First-principles data

HfTiTaN3 in P3m1; LDA; unit cell volume: 61.08 Å³; number of atoms in the cell: 6